{"formula": "Sr4PdIn", "sg": "C2/c", "xc": "DFT (r2SCAN)", "occupation n_4d per Pd atom": 9.7, "barycentre of the filled part of the Pd 4d band referenced to the Fermi energy [eV]": -2.80, "occupation n_5s per In atom": 1.7, "barycentre of the filled part of the In 5s band referenced to the Fermi energy [eV]": -5.17, "occupation n_5p per In atom": 3.6, "barycentre of the filled part of the In 5p band referenced to the Fermi energy [eV]": -0.94}
{"formula": "RbLuCdSe3", "sg": "Cmcm", "xc": "r2SCAN+rVV10", "occupation n_4p per Rb atom": 6.0, "rubidium 4p band centre (filled states only, valence band top at zero) [eV]": -10.63, "occupation n_5d per Lu atom": 1.9, "occupation n_4f per Lu atom": 14, "lutetium 4f band centre (filled states only, valence band top at zero) [eV]": -4.44, "occupation n_4d per Cd atom": 10}